Q: What does rev-vdW-DF2 give for orthorhombic Ge1 Se1 (No. 63)?
A: The conventional cell volume is 183.7 Å³, the number of atoms in the cell is 8 and the volume per atom is 22.97 Å³.

Task: estimate the PET-OMat-S (machine-learned potential) result for perovskite-type ScRh₃B.
Answer: unit-cell volume (5 atoms) 69.80 Å³

Task: estimate the r2SCAN result for orthorhombic In9 Sc11 Zn4 (No. 65).
Answer: unit cell volume (Z = 2) 1008 Å³ and volume per atom 21.00 Å³

Q: What does r2SCAN give for tetragonal Co1 Ga1 H1 Nd1 (No. 129)?
A: The volume of the conventional unit cell is 126.7 Å³, the number of atoms in the cell is 8 and the volume per atom is 15.84 Å³.

Q: What does PBE give for rhombohedral Ag1 In1 Te2 (No. 160)?
A: The unit cell volume (hexagonal axes, 12 atoms) is 422.8 Å³.

Q: What does r2SCAN give for monoclinic Cu1 La2 O6 Ti1 (No. 14)?
A: The unit cell volume (20 atoms) is 246.4 Å³ and the volume per atom is 12.32 Å³.

Q: What does Stillinger-Weber (force field) give for triclinic Cd2 Hg1 S1 Se2 (No. 1)?
A: The unit-cell volume (6 atoms) is 161.0 Å³ and the volume per atom is 26.83 Å³.

Q: What does PBEsol give for hexagonal Li1 Nb1 S2 (No. 187)?
A: The cell volume V is 249.6 Å³ and the number of formula units Z is 4.

Q: What does HSE12 give for Cr6N2AsP (I-42m) (remark: doubtful)?
A: The cell volume is 232.8 Å³, the number of atoms in the cell is 20 and the volume per atom is 11.64 Å³.

Q: What does PET-OMat-S (machine-learned potential) give for orthorhombic Fe2 Ni1 Pt1 (No. 65)?
A: The unit cell volume (8 atoms) is 101.8 Å³ and the volume per atom is 12.72 Å³.

Q: What does GAM give for trigonal C2 N2 Nb3 Ta1 (No. 156)?
A: The unit-cell volume (8 atoms) is 88.94 Å³ and the volume per atom is 11.12 Å³.

Q: What does r2SCAN give for monoclinic Cu5 Mo4 O30 Sr10 W1 (No. 12)?
A: The unit cell volume is 1234 Å³ and the number of atoms in the cell is 100.

Q: What does PBEsol give for cubic In1 La1 Ni4 (No. 216)?
A: The volume of the conventional unit cell is 355.8 Å³, the number of atoms in the cell is 24 and the volume per atom is 14.82 Å³.

Q: What does optB88-vdW give for bixbyite La₂O₃?
A: The conventional cell volume (80 atoms) is 1474 Å³.

Q: What does r2SCAN give for Ag2GaBSe4 (I-4)?
A: The unit cell volume is 351.4 Å³ and the number of formula units Z is 2.

Q: What does MS0 give for cubic H6 Na2 Pd1 (No. 225)?
A: The volume of the unit cell (Z = 4) is 378.9 Å³ and the volume per atom is 10.52 Å³.

Q: What does HSE06 give for tetragonal Ag1 Al1 Hg2 Te4 (No. 121)?
A: The unit-cell volume (Z = 2) is 528.5 Å³.

Q: What does SevenNet-l3i5 (machine-learned potential) give for orthorhombic Cr1 N3 Nb3 (No. 71)?
A: The conventional cell volume is 159.7 Å³ and the number of formula units Z is 2.

Task: estimate the optB86b-vdW result for monoclinic Li1 O8 V3 (No. 11).
Answer: cell volume 269.5 Å³, number of formula units Z 2 and volume per atom 11.23 Å³

Q: What does PBEsol give for Sr4Ca2SnGeSe8 (C2/m)?
A: The unit cell volume is 877.8 Å³, the number of atoms in the cell is 32 and the volume per atom is 27.43 Å³.

Q: What does r2SCAN+rVV10 give for orthorhombic Ag3 Ba2 Ga1 (No. 44)?
A: The unit cell volume (12 atoms) is 347.0 Å³ and the volume per atom is 28.92 Å³.

Task: estimate the RPBE result for portlandite (Ca(OH)₂).
Answer: unit cell volume 66.95 Å³ and number of formula units Z 1

Task: estimate the PBE+D3(BJ) result for tetragonal Ca1 F4 Pb1 (No. 129).
Answer: unit cell volume (Z = 2) 191.0 Å³

Task: estimate the r2SCAN result for tetragonal Fe1 In2 Si1 (No. 129).
Answer: unit cell volume (Z = 8) 583.0 Å³ and volume per atom 18.22 Å³

Task: estimate the SevenNet-l3i5 (machine-learned potential) result for epsilon-Ti2N (P42/mnm).
Answer: conventional cell volume 74.70 Å³, number of atoms in the cell 6 and volume per atom 12.45 Å³

Q: What does LDA give for K2CdSnS4 (I-42m)?
A: The unit cell volume is 376.5 Å³ and the number of formula units Z is 2.

Q: What does r2SCAN+D3(BJ)-ATM give for trigonal C4 Hf1 Si1 Ti2 (No. 156)?
A: The unit cell volume (8 atoms) is 103.4 Å³.

Q: What does HSE06 give for CoIrPt4Al8 (C2/m)?
A: The cell volume (28 atoms) is 414.3 Å³.

Task: estimate the MACE-MPA-0 (a learned potential that was trained on PBE), at its own relaxed structure and not DFT's result for CdI2-type SnSe₂.
Answer: unit cell volume 85.89 Å³ and number of formula units Z 1

Task: estimate the r2SCAN result for orthorhombic Pd1 Rh1 W1 (No. 44).
Answer: cell volume V (6 atoms) 87.42 Å³

Q: What does r2SCAN give for monoclinic Li3 Mg4 Na1 O16 Sb4 (No. 5)?
A: The conventional cell volume (56 atoms) is 649.0 Å³.

Q: What does PET-OMat-S (machine-learned potential) give for corundum-type Cr₂O₃?
A: The unit cell volume (hexagonal axes, 30 atoms) is 309.0 Å³.